DFT results

Calculations on AuCeI5 in #15 with r2SCAN+rVV10 yield an energy above hull of 108 meV/atom, a cohesive energy of 3.06 eV/atom, a density of 5.51 g/cm³ and a formation energy with spin-orbit coupling of -0.854 eV/atom.
Calculations on BiCrPoO6 in P-31c with r2SCAN meta-GGA yield an energy above hull of 146 meV/atom, a cohesive energy of 4.15 eV/atom, a density of 7.76 g/cm³ and a formation energy with spin-orbit coupling of -1.236 eV/atom.
With r2SCAN+rVV10, we obtain for tristrontium diarsenide in #122 an energy above hull of 15 meV/atom, a cohesive energy of 3.73 eV/atom and a density of 4.29 g/cm³.
Calculations on CrVO3 in P1 with r2SCAN+U yield an energy above hull of 9 meV/atom and a density of 5.05 g/cm³.
Calculations on WLi2Cl6 in #148 with r2SCAN+U+rVV10 yield an energy above hull of 0.0 meV/atom and a density of 3.52 g/cm³.
Calculations on CeNa2Cs2Se4 in #12 with r2SCAN+rVV10 yield an energy above hull of 32 meV/atom, a cohesive energy of 3.66 eV/atom and a density of 4.42 g/cm³.
With r2SCAN+rVV10, we obtain for SrCsBrCl2 in #123 an energy above hull of 52 meV/atom, a cohesive energy of 3.90 eV/atom and a density of 3.29 g/cm³.
Calculations on SrGaSiH in P3m1 with r2SCAN meta-GGA yield an energy above hull of 0.0 meV/atom, a cohesive energy of 3.42 eV/atom and a density of 4.13 g/cm³.
Calculations on Rb3Ca2PaO6 in C2/m with r2SCAN meta-GGA yield an energy above hull of 0.0 meV/atom, a cohesive energy of 5.32 eV/atom, a density of 5.26 g/cm³ and a formation energy with spin-orbit coupling of -2.848 eV/atom.
With r2SCAN+rVV10, we obtain for C10H12O4N2 in #2 an energy above hull of 154 meV/atom, a cohesive energy of 4.89 eV/atom and a density of 1.57 g/cm³.
With r2SCAN meta-GGA, we obtain for sodium tetrafluoridobromate(III) in #140 an energy above hull of 0.0 meV/atom, a cohesive energy of 2.66 eV/atom and a density of 3.50 g/cm³.
With r2SCAN meta-GGA, we obtain for TaTiSbO6 in #163 an energy above hull of 107 meV/atom, a cohesive energy of 6.20 eV/atom, a density of 6.61 g/cm³ and a formation energy with spin-orbit coupling of -2.610 eV/atom.
With r2SCAN meta-GGA, we obtain for PtAgLa2O6 in #12 an energy above hull of 54 meV/atom, a cohesive energy of 5.45 eV/atom, a density of 8.11 g/cm³ and a formation energy with spin-orbit coupling of -2.114 eV/atom.
With r2SCAN meta-GGA, we obtain for TaZnO3F in #2 an energy above hull of 33 meV/atom, a cohesive energy of 5.85 eV/atom, a density of 6.81 g/cm³ and a formation energy with spin-orbit coupling of -2.707 eV/atom.
Calculations on Cm2SnI2 in #164 with r2SCAN+rVV10 yield an energy above hull of 5 meV/atom, a cohesive energy of 4.09 eV/atom, a density of 7.80 g/cm³, a net moment of 0.00 μB per formula unit and a formation energy with spin-orbit coupling of -1.125 eV/atom.
With r2SCAN+U+rVV10, we obtain for Na2MnNpCl8 in P2/m an energy above hull of 34 meV/atom, a density of 3.34 g/cm³ and a formation energy with spin-orbit coupling of -1.959 eV/atom.
Measurements on PaF4 (monoclinic, ZrF4 type, C2/c) find a density of 6.36 g/cm³. With r2SCAN meta-GGA, we obtain for protactinium(IV) fluoride in #114 an energy above hull of 7 meV/atom, a cohesive energy of 6.11 eV/atom, a density of 7.39 g/cm³ and a formation energy with spin-orbit coupling of -4.129 eV/atom.
Calculations on AuTlSe6 in #2 with r2SCAN+rVV10 yield an energy above hull of 82 meV/atom, a cohesive energy of 2.84 eV/atom, a density of 6.40 g/cm³ and a formation energy with spin-orbit coupling of -0.022 eV/atom.
Calculations on NbSr3NaO6 in #167 with r2SCAN meta-GGA yield an energy above hull of 0.0 meV/atom, a cohesive energy of 5.70 eV/atom and a density of 4.93 g/cm³.
Calculations on Mo3GaS6 in #44 with r2SCAN meta-GGA yield an energy above hull of 29 meV/atom, a cohesive energy of 4.63 eV/atom and a density of 5.06 g/cm³.
As measured, WTe2 (Pmn21) has a density of 9.43 g/cm³ and a formation enthalpy of -38 kJ/mol, or -0.131 eV/atom (single crystal, 298.15 K, fluorine combustion calorimetry). With r2SCAN+rVV10, we obtain for tungsten(IV) telluride in #187 an energy above hull of 65 meV/atom, a cohesive energy of 4.52 eV/atom, a density of 8.59 g/cm³ and a formation energy with spin-orbit coupling of -0.019 eV/atom.
Calculations on CmMo2O7F in P2/c with r2SCAN meta-GGA yield an energy above hull of 18 meV/atom, a cohesive energy of 5.87 eV/atom, a density of 5.51 g/cm³, a net moment of 0.00 μB per formula unit and a formation energy with spin-orbit coupling of -2.610 eV/atom.
Calculations on Mg7Cu2O9 in #2 with r2SCAN meta-GGA yield an energy above hull of 47 meV/atom, a cohesive energy of 4.96 eV/atom and a density of 4.34 g/cm³.
Measurements on NaNO (phase not stated) find a density of 2.466 g/cm³ (303 K). Calculations on NaNO in #14 with r2SCAN meta-GGA yield an energy above hull of 72 meV/atom, a cohesive energy of 3.72 eV/atom and a density of 2.54 g/cm³.